First-principles data

Zr3Al4C6 (No. 166) (300 K) was studied in r2SCAN, where its median group speed of heat-carrying modes in the direction of poorest heat conduction equals 2.9 km/s and its median lifetime of heat-carrying phonons along the direction of lowest thermal conductivity equals 19 ps.